Simulation summary

When SbS2 in R-3m, rhombohedral is calculated with DFT (r2SCAN), the magnetic moment is 0.00 μB/formula unit.
When NaLi3Hf2N4 in P3m1, trigonal is calculated with DFT (r2SCAN), the magnetic moment is 0.00 μB/formula unit.